Simulation summary

orthorhombic BVO, self-localized hole by r²SCAN => self-trapping energy 0.15 eV, level energy relative to the VBM (E − E_VBM) 1.41 eV, distortion energy E_dist 1.26 eV
InSn3 in #187 by MS1 => near-Fermi-level density of states (DOS, window half-width ≈ 0.2 eV) 0.460 states/eV per atom, average band velocity magnitude at EF 11.23 10⁵ m/s
amorphous Sn0.51Ge0.29W0.2Ox by r2SCAN+rVV10 (remark: a learned potential made the glass) => gravimetric density 5.782 g/cm³, elastic modulus (E) 79.1 GPa, cation coordination number (mean) 5.24, average nearest-neighbor bond length 1.951 Å, formation energy per atom (E_form) -1.81 eV/atom
Ba4AsN in #10 by r2SCAN+rVV10 => absolute value of the nuclear quadrupole coupling constant of nitrogen 0.400 MHz, position of the highest-frequency peak in the nitrogen NQR spectrum 0.365 MHz
Sc4BS3 in Cmmm by r2SCAN, with independent particles => k (film, λ = 365 nm) 1.07, refractive index n of the film at 365 nm 2.33
Ba4SbPO in #107 by r2SCAN and r2SCAN+rVV10 => ε_inf 7.56, ε_ionic 24.6, optical index n 2.75, birefringence magnitude 0.050, normal-incidence reflectivity from ε∞ 0.218, optical polarizability 39.0 Å³ per formula unit
Ba2TiSe5 in #14 by r2SCAN+rVV10 => NN Ti–Se separation 2.36 Å, shortest Se–Se distance 2.43 Å, NN Ba–Se separation 3.25 Å
Bi2In2Se5 in #164, electrons as charge carriers by r2SCAN with spin–orbit coupling (remark: The undoped crystal's own electrons and holes change the coefficient by 10 μV/K or more up to 10²¹ per cm³ at 300 K, up to 10²¹ at 600 K and up to 10²¹ at 900 K, and the second set's often at heavier doping and lower temperature too. Those values, of which some even have their sign reversed, hang on the overlap, and on giving electrons and holes the same relaxation time. r2SCAN can close a real gap. HSE06 gives these bands no gap) => (S²σ/τ)_max at T = 900 K 10 ×10¹⁰ W/(m K² s)
ScZrZn2Ga2 in #164 by r²SCAN => Vzz(Sc) -3.19 ×10²¹ V/m², ηQ(Sc) 0.00, absolute value of the nuclear quadrupole coupling constant of scandium 17.0 MHz, position of the highest-frequency peak in the scandium NQR spectrum 3.64 MHz, Vzz(Zr) -8.22 ×10²¹ V/m², ηQ(Zr) 0.00
amorphous Hf85Al15 oxynitride with 13% N by r2SCAN+rVV10 (remark: a learned potential made the glass) => specific mass 8.80 g/cm³
SrLu2O4 in Pnma by r²SCAN => electron DOS effective mass 0.75 m_0, effective density of states at the conduction band edge at room temperature 1.6e+19 per cm³, energy separation between the two lowest conduction bands 0.43 eV, effective hole mass 2.9 m_0, mh* (DOS) 5.1 m_0, effective density of states in the valence band at room temperature 2.9e+20 per cm³
Zn3PtSn8 in #221 by GGA-PBEsol => softest optical mode frequency at q = 0 (negative if unstable) 54.20 cm⁻¹